According to r2SCAN meta-GGA, BaPt2Au3 (P6/mmm) has a magnetic moment per formula unit of 0.00 μB.
At the vdW-DF-cx level, monoclinic YCBr (C2/m, monoclinic) shows a magnetic moment per formula unit of 0.00 μB.
At the r2SCAN meta-GGA level, FeNi14P (P4/mmm) shows a magnetic moment per formula unit of 11.91 μB.
At the r2SCAN meta-GGA level, hexagonal Th2Cu3Ag (P6/mmm, hexagonal) shows a magnetic moment per formula unit of 0.00 μB.
According to DFT (PBE), CsCeCuS3 (Cmcm) has a magnetic moment per formula unit of 0.00 μB.
According to HSE06+D3, rhombohedral CdInPS (R3m, rhombohedral) has a magnetic moment per formula unit of 0.00 μB.
According to r2SCAN meta-GGA, Ti2CdC MAX phase has a magnetic moment per formula unit of 0.00 μB.
At the r2SCAN+rVV10 level, monoclinic BeIn2S4 (P2_1/m, monoclinic) shows a magnetic moment per formula unit of 0.00 μB.
According to OFR2, rhombohedral RuPt (R-3m, rhombohedral) has a magnetic moment per formula unit of 0.00 μB.
According to r2SCAN+rVV10, rhombohedral InNbO3 (R3m, rhombohedral) has a magnetic moment per formula unit of 0.00 μB.
At the WC level, orthorhombic Mg3MnO4 (Pmmm, orthorhombic) shows a magnetic moment per formula unit of 0.00 μB.
According to HSE06 hybrid DFT, orthorhombic GaAlN2 (Pmm2, orthorhombic) has a magnetic moment per formula unit of 0.00 μB.
According to r2SCAN meta-GGA, MgInZrN3 (Pm) has a magnetic moment per formula unit of 0.00 μB.
At the r2SCAN+rVV10 level, orthorhombic CrSbTe3 (Pnma, orthorhombic) shows a magnetic moment per formula unit of 0.00 μB.
According to HSE06 hybrid DFT, orthorhombic TlAuS2 (Pnnm, orthorhombic) has a magnetic moment per formula unit of 0.00 μB.
At the r2SCAN0 level, tetragonal CsLiCl2 (P4/nmm, tetragonal) shows a magnetic moment per formula unit of 0.00 μB.
According to DFT (PBE), hexagonal MoReSe4 (P-6m2, hexagonal) (remark: another spin order may be lower) has a magnetic moment per formula unit of 0.52 μB.
At the r2SCAN+rVV10 level, β-Ag2CdI4 (I-4, tetragonal) shows a magnetic moment per formula unit of 0.00 μB.
At the DFT (PBEsol) level, tetragonal PtNi5 (P4/mmm, tetragonal) shows a magnetic moment per formula unit of 3.42 μB.
At the r2SCAN meta-GGA level, Co3CuN (Pm-3m) shows a magnetic moment per formula unit of 4.93 μB.
According to r2SCAN meta-GGA, cubic LuBi3O6 (Ia-3, cubic) has a magnetic moment per formula unit of 0.00 μB.
At the r2SCAN meta-GGA level, trigonal Ir2Zn3Sn5 (P-3m1, trigonal) shows a magnetic moment per formula unit of 0.00 μB.
According to r2SCAN meta-GGA, tetragonal SrTi2H6 (I4_1md, tetragonal) has a magnetic moment per formula unit of 0.00 μB.
According to HSEsol, monoclinic Cs7LiPt4Br8Cl16 (P2, monoclinic) has a magnetic moment per formula unit of 0.00 μB.
At the optB88-vdW level, orthorhombic HfTiVN3 (Imm2, orthorhombic) (remark: another spin order may be lower) shows a magnetic moment per formula unit of 1.07 μB.
According to r2SCAN meta-GGA, orthorhombic Sr3IrO5 (Pcca, orthorhombic) has a magnetic moment per formula unit of 0.00 μB.
According to r2SCAN meta-GGA, Ti2NiIr (I4/mmm) has a magnetic moment per formula unit of 0.00 μB.
At the r2SCAN meta-GGA level, hexagonal KGeSiH (P6_3mc, hexagonal) shows a magnetic moment per formula unit of 0.00 μB.
According to r2SCAN meta-GGA, tetragonal Hf3Al2 (P4_2/mnm, tetragonal) has a magnetic moment per formula unit of 0.00 μB.
According to DFT (PBEsol), NiAs-type MnSb (P63/mmc) has a magnetic moment per formula unit of 3.19 μB.
At the r2SCAN meta-GGA level, hexagonal TiReGe (P-62m, hexagonal) shows a magnetic moment per formula unit of 0.00 μB.
At the r2SCAN meta-GGA level, orthorhombic NaBi3O4Br2 (Amm2, orthorhombic) shows a magnetic moment per formula unit of 0.00 μB.